DFT results

Within the Wannier-Mott model (on r2SCAN's masses and permittivity), body-centered cubic silver phosphate is found to have a radius of the exciton by the Wannier-Mott model of 7.0 Å and a binding energy of the exciton by the Wannier-Mott model of 0.250 eV.
Li3BiS3 (R3c) was studied in DFT (r2SCAN), where its density equals 3.87 g/cm³ and its cohesive energy equals 3.36 eV/atom.
Within r2SCAN+rVV10, Ba3WO3N2 (I4cm) is found to have a density of 6.79 g/cm³, an energy above competing phases of -25 meV/atom and a cohesive energy of 5.91 eV/atom.
ordered Ga0.75Al0.25As (R3m) was studied in PET-OMAD-S (machine-learned potential), where its elastic Debye temperature equals 321.4 K.
Ce2Ni5Zn2 (R-3m) was studied in DFT (PBE), where its density equals 8.52 g/cm³, its energy above competing phases equals 39 meV/atom, its cohesive energy equals 4.22 eV/atom and its states at Fermi level equals 1.27 per eV per atom.
Within VASP (PBE), Sn in the Ge(001) surface at a strain of −2% and Cl chemical potential Δμ = −0.02 eV is found to have a surface energy of 0.186 J/m², a mean surface stress of -0.0194 N/m, a distance to a phase boundary of 0.60 eV and a segregation energy of -0.261 eV.
Within GW (G0W0 from PBE), antifluorite lithium sulfide is found to have a calculated band gap of 5.00 eV.
Within DFT (r2SCAN), SrSnWO5 (Pnma) is found to have a density of 6.91 g/cm³ and a cohesive energy of 5.77 eV/atom.
Within DFT (PBEsol), AgAl3 (I4/mmm) is found to have a volume of 16.4 Å³ per atom.
Within DFT (PBEsol), K3LiI4 (Pm-3m) is found to have a mean electronic relative permittivity of 3.158, a long-wavelength refractive index (mean over directions) of 1.777 and a birefringence (extraordinary less ordinary index) of 0.000.
Within PET-MAD-S 1.6 (machine-learned potential), BeGeAsP (I2_12_12_1) is found to have a formation energy of -0.28 eV per atom.
RhPdIn2 (P4/mmm) was studied in DFT (r2SCAN), where its density equals 10.75 g/cm³, its energy above competing phases equals 17 meV/atom, its cohesive energy equals 4.11 eV/atom and its states at Fermi level equals 0.49 per eV per atom.